First-principles data

Crystal, Space group, Theory, Unit-cell volume [Å³], Number of atoms in the cell
Al1 O2 Tl1, #227, PET-OMAD-S (machine-learned potential), 513.5, 32